r²SCAN with HSE06 band edges predicts that La on Ca's site in Ca2ZrTiSi2O10 (space group P-1) (remark: further charges may be stable) has a ZPL for capture of a valence-band hole (initial charge state 0) of 3.83 eV, a Franck–Condon shift for hole capture at charge 0 of 0.97 eV, a mean phonon energy E_ph for capture of a hole by the 0 charge state of 85 meV, a lower bound on the electron–phonon coupling strength (Huang–Rhys S) for hole capture at defect charge 0 of 11.5, a classical hole capture barrier from the configuration coordinate diagram (initial charge 0) of 2.10 eV and an emission peak energy for radiative hole capture in charge state 0 of 2.86 eV. r²SCAN+rVV10 with HSE06 band edges predicts that Mg-site Eu (Eu_{Mg}) in Mg₃Te₂Se (space group Cc) (4a site at (0, 0.07, 0)) has a zero-phonon line for electron capture in charge state +1 of 2.57 eV, a Franck-Condon shift d_FC for capture of an electron by a center of charge +1 of 0.13 eV, a peak photon energy emitted if electron capture by the +1 charge state is radiative of 2.44 eV and an emission linewidth at 300 K for electron capture by the +1 charge state of 0.20 eV. r²SCAN with HSE06 band edges predicts that interstitial Ge (Geᵢ) in SrGeO₃ (space group P1̄) (remark: further charges may be stable) has a zero-phonon line for electron capture in charge state +4 of 3.49 eV, a Franck-Condon shift d_FC for capture of an electron by a center of charge +4 of 1.72 eV, an avg. phonon energy (e⁻ capture at q = +4) of 36 meV, a lower limit of the Huang-Rhys parameter for electron capture at q = +4 of 47.7 and a peak photon energy emitted if electron capture by the +4 charge state is radiative of 1.77 eV. r²SCAN+rVV10 with HSE06 band edges predicts that Te-site F (F_{Te}) in AgGaTe₂ (space group I4̄2d) has a ZPL for capture of a valence-band hole (initial charge state 0) of 0.84 eV, a Franck–Condon shift for hole capture at charge 0 of 0.56 eV, a mean phonon energy E_ph for capture of a hole by the 0 charge state of 14 meV, a lower bound on the electron–phonon coupling strength (Huang–Rhys S) for hole capture at defect charge 0 of 39.3 and a classical hole capture barrier from the configuration coordinate diagram (initial charge 0) of 0.04 eV. r²SCAN+rVV10 with HSE06 band edges gives Cd vacancy in CdS (space group P63mc) (site 2b at 1/3 2/3 0.83) (remark: further charges may be stable) a zero-phonon line for electron capture in charge state -1 of 0.97 eV, a Franck-Condon shift d_FC for capture of an electron by a center of charge -1 of 0.49 eV, an avg. phonon energy (e⁻ capture at q = -1) of 20 meV, a lower limit of the Huang-Rhys parameter for electron capture at q = -1 of 24.9, a classical electron capture barrier for charge state -1 of 0.11 eV and a peak photon energy emitted if electron capture by the -1 charge state is radiative of 0.47 eV. r²SCAN with HSE06 band edges gives N-site B (B_{N}) in β-Si₃N₄ (on the 2c lattice site with fractional coordinates 1/3, 2/3, 0.25) a ZPL for capture of a valence-band hole (initial charge state -1) of 3.58 eV, a Franck–Condon shift for hole capture at charge -1 of 0.95 eV, a mean phonon energy E_ph for capture of a hole by the -1 charge state of 76 meV, a lower bound on the electron–phonon coupling strength (Huang–Rhys S) for hole capture at defect charge -1 of 12.5, a classical hole capture barrier from the configuration coordinate diagram (initial charge -1) of 1.80 eV and an emission peak energy for radiative hole capture in charge state -1 of 2.62 eV. r²SCAN+rVV10 with HSE06 band edges predicts that a Mo-on-Te antisite (Mo_{Te}) in MgMoTeO₆ (space group P2₁2₁2) (remark: further charges may be stable) has a zero-phonon line for electron capture in charge state +2 of 2.38 eV, a Franck-Condon shift d_FC for capture of an electron by a center of charge +2 of 1.00 eV, an avg. phonon energy (e⁻ capture at q = +2) of 70 meV, a lower limit of the Huang-Rhys parameter for electron capture at q = +2 of 14.4, a classical electron capture barrier for charge state +2 of 0.48 eV and a peak photon energy emitted if electron capture by the +2 charge state is radiative of 1.38 eV. r²SCAN with HSE06 band edges gives C on N's site in YWN3 (space group C2/c) (site 8f at 0.14 0.5 0.44) (remark: further charges may be stable) a zero-phonon line for electron capture in charge state 0 of 2.32 eV, a Franck-Condon shift d_FC for capture of an electron by a center of charge 0 of 0.37 eV, an avg. phonon energy (e⁻ capture at q = 0) of 66 meV and a peak photon energy emitted if electron capture by the 0 charge state is radiative of 1.95 eV. hybrid DFT (HSE06) gives a Zn interstitial (Znᵢ) in 2H-WSe₂ (remark: further charges may be stable) a ZPL for capture of a valence-band hole (initial charge state 0) of 0.90 eV, a Franck–Condon shift for hole capture at charge 0 of 0.02 eV, an emission peak energy for radiative hole capture in charge state 0 of 0.87 eV and an emission bandwidth at 300 K for hole capture by a center of charge 0 of 0.08 eV. r²SCAN+rVV10 with HSE06 band edges gives Pm-site Mn (Mn_{Pm}) in Cs₃Pr₂PmS₆ (space group C2/m) a zero-phonon line for electron capture in charge state 0 of 1.64 eV. r²SCAN+rVV10 with HSE06 band edges predicts that S-site Cl (Cl_{S}) in MgPSeS₂ (space group C2/m) has a ZPL for capture of a valence-band hole (initial charge state -1) of 1.81 eV, a Franck–Condon shift for hole capture at charge -1 of 0.57 eV, a mean phonon energy E_ph for capture of a hole by the -1 charge state of 30 meV, a lower bound on the electron–phonon coupling strength (Huang–Rhys S) for hole capture at defect charge -1 of 19.0, a classical hole capture barrier from the configuration coordinate diagram (initial charge -1) of 0.68 eV and an emission peak energy for radiative hole capture in charge state -1 of 1.25 eV. r²SCAN with HSE06 band edges predicts that interstitial N (Nᵢ) in Hf₂N₂S (space group Immm) has a zero-phonon line for electron capture in charge state 0 of 2.18 eV, a Franck-Condon shift d_FC for capture of an electron by a center of charge 0 of 0.55 eV, an avg. phonon energy (e⁻ capture at q = 0) of 64 meV, a lower limit of the Huang-Rhys parameter for electron capture at q = 0 of 8.5, a classical electron capture barrier for charge state 0 of 1.22 eV and a peak photon energy emitted if electron capture by the 0 charge state is radiative of 1.63 eV. r²SCAN+rVV10 with HSE06 band edges gives S-site N (N_{S}) in YPSe₃S (space group P1̄) a zero-phonon line for electron capture in charge state 0 of 1.21 eV, a Franck-Condon shift d_FC for capture of an electron by a center of charge 0 of 0.49 eV, an avg. phonon energy (e⁻ capture at q = 0) of 35 meV, a classical electron capture barrier for charge state 0 of 0.26 eV, a peak photon energy emitted if electron capture by the 0 charge state is radiative of 0.72 eV and an emission linewidth at 300 K for electron capture by the 0 charge state of 0.40 eV. r²SCAN+rVV10 with HSE06 band edges gives the P vacancy (V_{P}) in K₃Na₂SnP₃ (space group Cmce) (16g site at (0.16, 0.22, 0.6)) (remark: further charges may be stable) a ZPL for capture of a valence-band hole (initial charge state 0) of 1.44 eV, a Franck–Condon shift for hole capture at charge 0 of 0.25 eV, a mean phonon energy E_ph for capture of a hole by the 0 charge state of 25 meV, a lower bound on the electron–phonon coupling strength (Huang–Rhys S) for hole capture at defect charge 0 of 9.9, a classical hole capture barrier from the configuration coordinate diagram (initial charge 0) of 1.46 eV and an emission peak energy for radiative hole capture in charge state 0 of 1.20 eV. r²SCAN with HSE06 band edges gives N on O's site in Pb2ZrTiO6 (space group P4mm) (site 4d at 0.26 0.26 0.35) a zero-phonon line for electron capture in charge state 0 of 2.66 eV. r²SCAN with HSE06 band edges gives Sb on Ge's site in Mg2GeSiN4 (space group Pmn21) a ZPL for capture of a valence-band hole (initial charge state 0) of 2.89 eV, a Franck–Condon shift for hole capture at charge 0 of 1.23 eV, a mean phonon energy E_ph for capture of a hole by the 0 charge state of 67 meV, a lower bound on the electron–phonon coupling strength (Huang–Rhys S) for hole capture at defect charge 0 of 18.4, a classical hole capture barrier from the configuration coordinate diagram (initial charge 0) of 0.56 eV and an emission peak energy for radiative hole capture in charge state 0 of 1.66 eV. r²SCAN with HSE06 band edges gives N on O's site in Mg3WO6 (space group R-3) (site 18f at 0.02 0.19 0.89) (remark: further charges may be stable) a zero-phonon line for electron capture in charge state 0 of 3.04 eV, a Franck-Condon shift d_FC for capture of an electron by a center of charge 0 of 1.46 eV, an avg. phonon energy (e⁻ capture at q = 0) of 64 meV, a lower limit of the Huang-Rhys parameter for electron capture at q = 0 of 22.7, a classical electron capture barrier for charge state 0 of 0.42 eV and a peak photon energy emitted if electron capture by the 0 charge state is radiative of 1.58 eV. r²SCAN with HSE06 band edges predicts that N-site P (P_{N}) in Hf₃N₄ (space group C2/m) (Wyckoff position 4i (0.38, 0, 0.11)) (remark: further charges may be stable) has a zero-phonon line for electron capture in charge state +1 of 1.16 eV, a Franck-Condon shift d_FC for capture of an electron by a center of charge +1 of 0.47 eV, an avg. phonon energy (e⁻ capture at q = +1) of 47 meV, a lower limit of the Huang-Rhys parameter for electron capture at q = +1 of 10.0, a classical electron capture barrier for charge state +1 of 0.25 eV and a peak photon energy emitted if electron capture by the +1 charge state is radiative of 0.69 eV. r²SCAN with HSE06 band edges predicts that Ge on Mg's site in CaMgGe2O6 (space group C2/c) (remark: further charges may be stable) has a ZPL for capture of a valence-band hole (initial charge state 0) of 3.56 eV, a Franck–Condon shift for hole capture at charge 0 of 1.29 eV, a mean phonon energy E_ph for capture of a hole by the 0 charge state of 59 meV, a lower bound on the electron–phonon coupling strength (Huang–Rhys S) for hole capture at defect charge 0 of 21.9, a classical hole capture barrier from the configuration coordinate diagram (initial charge 0) of 1.00 eV and an emission peak energy for radiative hole capture in charge state 0 of 2.27 eV. r²SCAN with HSE06 band edges gives the Ge vacancy (V_{Ge}) in ZnGa₂GeN₄ (space group I4̄2m) (remark: further charges may be stable) a ZPL for capture of a valence-band hole (initial charge state 0) of 1.70 eV, a Franck–Condon shift for hole capture at charge 0 of 0.58 eV, a mean phonon energy E_ph for capture of a hole by the 0 charge state of 61 meV, a lower bound on the electron–phonon coupling strength (Huang–Rhys S) for hole capture at defect charge 0 of 9.6, a classical hole capture barrier from the configuration coordinate diagram (initial charge 0) of 0.53 eV and an emission peak energy for radiative hole capture in charge state 0 of 1.11 eV. r²SCAN+rVV10 with HSE06 band edges gives Cl on S's site in GaS (space group P-6m2) (site 2i at 2/3 1/3 0.15) a ZPL for capture of a valence-band hole (initial charge state 0) of 1.61 eV, a Franck–Condon shift for hole capture at charge 0 of 0.61 eV, a mean phonon energy E_ph for capture of a hole by the 0 charge state of 21 meV, a lower bound on the electron–phonon coupling strength (Huang–Rhys S) for hole capture at defect charge 0 of 28.6, a classical hole capture barrier from the configuration coordinate diagram (initial charge 0) of 0.41 eV and an emission peak energy for radiative hole capture in charge state 0 of 1.00 eV. r²SCAN+rVV10 with HSE06 band edges gives the Ba vacancy (V_{Ba}) in Ba₃InSe₄Br (space group I4/mcm) (Wyckoff position 8h (0.15, 0.65, 0)) (remark: further charges may be stable) a zero-phonon line for electron capture in charge state -1 of 2.25 eV, a Franck-Condon shift d_FC for capture of an electron by a center of charge -1 of 0.91 eV, an avg. phonon energy (e⁻ capture at q = -1) of 17 meV, a lower limit of the Huang-Rhys parameter for electron capture at q = -1 of 55.2, a classical electron capture barrier for charge state -1 of 0.49 eV and a peak photon energy emitted if electron capture by the -1 charge state is radiative of 1.33 eV. hybrid DFT (HSE06) predicts that interstitial La (Laᵢ) in layered perovskite La₂Ti₂O₇ (space group P2₁) has a ZPL for capture of a valence-band hole (initial charge state +2) of 3.69 eV, a Franck–Condon shift for hole capture at charge +2 of 1.07 eV, a mean phonon energy E_ph for capture of a hole by the +2 charge state of 75 meV, a lower bound on the electron–phonon coupling strength (Huang–Rhys S) for hole capture at defect charge +2 of 14.3, a classical hole capture barrier from the configuration coordinate diagram (initial charge +2) of 1.61 eV and an emission peak energy for radiative hole capture in charge state +2 of 2.62 eV. r²SCAN+rVV10 with HSE06 band edges predicts that As-site O (O_{As}) in InGa₂As₃ (space group Cc) (4a site at (0.36, 0.41, 0.11)) has a ZPL for capture of a valence-band hole (initial charge state -1) of 0.55 eV, a Franck–Condon shift for hole capture at charge -1 of 0.24 eV, a mean phonon energy E_ph for capture of a hole by the -1 charge state of 18 meV, a lower bound on the electron–phonon coupling strength (Huang–Rhys S) for hole capture at defect charge -1 of 13.6, a classical hole capture barrier from the configuration coordinate diagram (initial charge -1) of 0.10 eV and an emission peak energy for radiative hole capture in charge state -1 of 0.31 eV. r²SCAN with HSE06 band edges gives O-site Cl (Cl_{O}) in Li₂GeO₃ (space group Cmc2₁) (site 8b, x/a = 0.15, y/b = 0.18, z/c = 0.4) a ZPL for capture of a valence-band hole (initial charge state -1) of 3.73 eV, a Franck–Condon shift for hole capture at charge -1 of 1.41 eV, a mean phonon energy E_ph for capture of a hole by the -1 charge state of 54 meV, a lower bound on the electron–phonon coupling strength (Huang–Rhys S) for hole capture at defect charge -1 of 26.0, a classical hole capture barrier from the configuration coordinate diagram (initial charge -1) of 0.95 eV and an emission peak energy for radiative hole capture in charge state -1 of 2.32 eV. r²SCAN with HSE06 band edges gives Er-site Mg (Mg_{Er}) in KErO₂ (space group R3̄m) a zero-phonon line for electron capture in charge state 0 of 4.42 eV, a Franck-Condon shift d_FC for capture of an electron by a center of charge 0 of 1.27 eV, an avg. phonon energy (e⁻ capture at q = 0) of 46 meV, a lower limit of the Huang-Rhys parameter for electron capture at q = 0 of 27.8, a classical electron capture barrier for charge state 0 of 1.96 eV and a peak photon energy emitted if electron capture by the 0 charge state is radiative of 3.15 eV. r²SCAN with HSE06 band edges predicts that O-site C (C_{O}) in In₂O(PO₄) (space group P1̄) (Wyckoff position 2i (0.21, 0.18, 0.71)) has a ZPL for capture of a valence-band hole (initial charge state -2) of 2.34 eV, a Franck–Condon shift for hole capture at charge -2 of 1.16 eV, a mean phonon energy E_ph for capture of a hole by the -2 charge state of 42 meV, a lower bound on the electron–phonon coupling strength (Huang–Rhys S) for hole capture at defect charge -2 of 27.5, a classical hole capture barrier from the configuration coordinate diagram (initial charge -2) of 0.30 eV and an emission peak energy for radiative hole capture in charge state -2 of 1.18 eV. r²SCAN with HSE06 band edges predicts that Ga-site Gd (Gd_{Ga}) in Ga₂AlN₃ (space group Imm2) has a zero-phonon line for electron capture in charge state +1 of 3.50 eV, a Franck-Condon shift d_FC for capture of an electron by a center of charge +1 of 0.55 eV, an avg. phonon energy (e⁻ capture at q = +1) of 61 meV, a lower limit of the Huang-Rhys parameter for electron capture at q = +1 of 9.0, a classical electron capture barrier for charge state +1 of 3.93 eV and a peak photon energy emitted if electron capture by the +1 charge state is radiative of 2.95 eV. r²SCAN+rVV10 with HSE06 band edges predicts that Ge-site Ga (Ga_{Ge}) in ordered GeSe₀.₅S₀.₅ (space group P2₁/m) (reduced coordinates (0.36, 0.25, 0.88), position 2e) has a zero-phonon line for electron capture in charge state 0 of 1.08 eV, a Franck-Condon shift d_FC for capture of an electron by a center of charge 0 of 0.26 eV, an avg. phonon energy (e⁻ capture at q = 0) of 27 meV, a classical electron capture barrier for charge state 0 of 0.64 eV, a peak photon energy emitted if electron capture by the 0 charge state is radiative of 0.82 eV and an emission linewidth at 300 K for electron capture by the 0 charge state of 0.28 eV. r²SCAN with HSE06 band edges gives S-site N (N_{S}) in DyPS₄ (space group I4₁/acd) (32g site at (0.07, 0.0, 0.84)) a zero-phonon line for electron capture in charge state 0 of 2.36 eV, a Franck-Condon shift d_FC for capture of an electron by a center of charge 0 of 0.79 eV, an avg. phonon energy (e⁻ capture at q = 0) of 29 meV, a lower limit of the Huang-Rhys parameter for electron capture at q = 0 of 27.0, a classical electron capture barrier for charge state 0 of 0.77 eV and a peak photon energy emitted if electron capture by the 0 charge state is radiative of 1.57 eV. r²SCAN with HSE06 band edges predicts that a Si-on-Mg antisite (Si_{Mg}) in chalcopyrite MgSiP₂ (remark: further charges may be stable) has a ZPL for capture of a valence-band hole (initial charge state +1) of 1.27 eV, a Franck–Condon shift for hole capture at charge +1 of 0.36 eV, a mean phonon energy E_ph for capture of a hole by the +1 charge state of 36 meV, a lower bound on the electron–phonon coupling strength (Huang–Rhys S) for hole capture at defect charge +1 of 9.8, a classical hole capture barrier from the configuration coordinate diagram (initial charge +1) of 0.59 eV and an emission peak energy for radiative hole capture in charge state +1 of 0.91 eV. r²SCAN+rVV10 with HSE06 band edges predicts that Cu-site Mg (Mg_{Cu}) in KCuS (space group Pnma) has a ZPL for capture of a valence-band hole (initial charge state 0) of 1.89 eV, a Franck–Condon shift for hole capture at charge 0 of 0.59 eV, a mean phonon energy E_ph for capture of a hole by the 0 charge state of 26 meV, a lower bound on the electron–phonon coupling strength (Huang–Rhys S) for hole capture at defect charge 0 of 23.0, a classical hole capture barrier from the configuration coordinate diagram (initial charge 0) of 0.72 eV and an emission peak energy for radiative hole capture in charge state 0 of 1.30 eV.